{"compound": "Ir3Pu2Zn", "space_group": "#166", "method": "r²SCAN", "average atomic basin volume of plutonium from Bader analysis [Å^3]": 18.5, "average atomic basin volume of iridium from Bader analysis [Å^3]": 19.4, "average atomic basin volume of zinc from Bader analysis [Å^3]": 11.5}
{"compound": "LaAu2Zn4", "space_group": "Cmmm", "method": "r²SCAN", "average atomic basin volume of lanthanum from Bader analysis [Å^3]": 22.6, "average atomic basin volume of gold from Bader analysis [Å^3]": 24.9, "average atomic basin volume of zinc from Bader analysis [Å^3]": 15.0}
{"compound": "AcBrCrO4", "space_group": "#12", "method": "r²SCAN", "average atomic basin volume of chromium from Bader analysis [Å^3]": 7.2, "average atomic basin volume of actinium from Bader analysis [Å^3]": 22.5, "average atomic basin volume of bromine from Bader analysis [Å^3]": 38.3, "average atomic basin volume of oxygen from Bader analysis [Å^3]": 17.2}
{"compound": "MgTaNi2", "space_group": "P4/mmm", "method": "r²SCAN", "average atomic basin volume of tantalum from Bader analysis [Å^3]": 14.3, "average atomic basin volume of nickel from Bader analysis [Å^3]": 17.9, "average atomic basin volume of magnesium from Bader analysis [Å^3]": 5.5}
{"compound": "Ba3SrN2F2", "space_group": "Cm", "method": "r²SCAN", "average atomic basin volume of barium from Bader analysis [Å^3]": 27.1, "average atomic basin volume of strontium from Bader analysis [Å^3]": 18.6, "average atomic basin volume of nitrogen from Bader analysis [Å^3]": 20.5, "average atomic basin volume of fluorine from Bader analysis [Å^3]": 17.0}
{"compound": "P3PtSe4Y8", "space_group": "#166", "method": "r²SCAN", "average atomic basin volume of yttrium from Bader analysis [Å^3]": 15.5, "average atomic basin volume of platinum from Bader analysis [Å^3]": 34.1, "average atomic basin volume of phosphorus from Bader analysis [Å^3]": 30.9, "average atomic basin volume of selenium from Bader analysis [Å^3]": 32.2}
{"compound": "PtTe3Y4", "space_group": "#65", "method": "r²SCAN+rVV10", "average atomic basin volume of yttrium from Bader analysis [Å^3]": 16.5, "average atomic basin volume of platinum from Bader analysis [Å^3]": 37.7, "average atomic basin volume of tellurium from Bader analysis [Å^3]": 40.8}
{"compound": "samarium oxide", "space_group": "#12", "method": "r²SCAN", "average atomic basin volume of samarium from Bader analysis [Å^3]": 15.5, "average atomic basin volume of oxygen from Bader analysis [Å^3]": 14.6}
{"compound": "HfMoO4", "space_group": "C2/m", "method": "r²SCAN+U", "average atomic basin volume of hafnium from Bader analysis [Å^3]": 10.0, "average atomic basin volume of molybdenum from Bader analysis [Å^3]": 10.8, "average atomic basin volume of oxygen from Bader analysis [Å^3]": 13.0}
{"compound": "Na2Si2Se5", "space_group": "Cmcm", "method": "r²SCAN+rVV10", "average atomic basin volume of sodium from Bader analysis [Å^3]": 11.0, "average atomic basin volume of silicon from Bader analysis [Å^3]": 8.2, "average atomic basin volume of selenium from Bader analysis [Å^3]": 39.6}
{"compound": "InSbSn2", "space_group": "#122", "method": "r²SCAN+rVV10", "average atomic basin volume of indium from Bader analysis [Å^3]": 31.3, "average atomic basin volume of tin from Bader analysis [Å^3]": 34.9, "average atomic basin volume of antimony from Bader analysis [Å^3]": 39.8}
{"compound": "As2K4O7", "space_group": "#15", "method": "r²SCAN", "average atomic basin volume of potassium from Bader analysis [Å^3]": 20.8, "average atomic basin volume of arsenic from Bader analysis [Å^3]": 8.4, "average atomic basin volume of oxygen from Bader analysis [Å^3]": 19.3}